First-principles data

| Crystal | Symmetry | Functional | Plasma frequency [eV] | Rms Fermi velocity [×10⁵ m/s] | Resistivity times mean free path [×10⁻¹⁶ Ω m²] | Lowest plasma frequency [eV] | Highest plasma frequency [eV] | Resistivity times mean free path along best axis [×10⁻¹⁶ Ω m²] |
|---|---|---|---|---|---|---|---|---|
| ordered Sr₀.₅Ca₀.₅PtSn₂ | Amm2 | r²SCAN | 4.49 | 7.88 | 20.1 | 4.28 | 4.76 | 16.7 |